First-principles data

1. Cmcm ZrSi2(010) on P-6m2 TaN(10-10): r²SCAN+rVV10 work of separation (WoS) 2.74 J/m2, shortest interatomic distance across the interface 2.17 Å
2. RbLaSiSe4 (P21/m): r²SCAN with spin–orbit coupling r2SCAN Eg w/ SOC 2.43 eV
3. LaAgSeS (R-3m): r²SCAN+rVV10 ab-plane hole mass 1.5 m_e, mh* along c 1.9 m_e
4. B₈O (Pm): DFT-r2SCAN hull distance 20 meV per atom, E_coh 6.38 eV per atom, density ρ 2.57 g/cc
5. YMg2GaGe2 (Pmc21): DFT-r2SCAN Y 4d partial density of states at the Fermi level per eV per Y atom 0.83, Ga 4s partial density of states at the Fermi level per eV per Ga atom 0.10, Ga 4p partial density of states at the Fermi level per eV per Ga atom 0.33, Ge 4s partial density of states at the Fermi level per eV per Ge atom 0.035, Ge 4p partial density of states at the Fermi level per eV per Ge atom 0.27
6. Zr₇W₆O₃₀ (P3): DFT-r2SCAN wavenumber of the lowest-lying optical phonon at the Brillouin zone centre (negative if imaginary) 47.19 cm⁻¹
7. glassy SiMgTiScON (27.3 at.% Si, 5.3 at.% Mg, 3 at.% Ti, 2.3 at.% Sc, 47.8 at.% O and 14.3 at.% N): a learned potential density ρ 2.683 g/cc, number of atoms per unit volume 76.695 atoms/nm³, average cation coordination 4.249
8. CaAlPO (Pmc21): DFT-r2SCAN hull distance 69 meV per atom, E_coh 5.03 eV per atom, density ρ 2.49 g/cc
9. 4H-BaRhO₃: DFT-r2SCAN K0 121 GPa
10. RbPbPS4 (Pnma): r²SCAN+rVV10 energy separation between the two highest valence bands 0.00 eV
11. La4SeS5 (Immm): DFT-r2SCAN bandgap (r2SCAN, SOC not included) 1.16 eV
12. Co₂As₂O₅ (P1̄): r²SCAN+U B0 47 GPa
13. Sr₂BN₂F (Pnma): DFT-r2SCAN vibrational frequency with the highest IR intensity 1728 cm⁻¹, intensity of the strongest IR band 1215 km/mol, total IR intensity 3747 km/mol, ωLO,max 1778 cm⁻¹
14. MnTiSb₂O₈ (Cmmm): r²SCAN+U electron effective mass along a 0.41 m_e, me*[001] 0.54 m_e, effective mass of electrons along the crystallographic b axis 0.95 m_e
15. In₂B₃NSb₄ (R3m): DFT-PBEsol mean atomic volume 19.8 Å3/atom
16. TaMnGa₄Al₂ (P4̄m2): DFT-r2SCAN highest magnetic moment on any atom 3.18 μ_B, net magnetization 0.00 T, absolute spin polarisation at the Fermi level 0.00 %, energy advantage of parallel spin alignment over the best alternative arrangement -28 meV per magnetic atom